Task: estimate the MACE-MPA-0 (machine-learned potential) result for Cu3AsS4 in P-43m, no. 215.
Answer: cell volume V 149.6 Å³, number of atoms in the cell 8 and volume per atom 18.70 Å³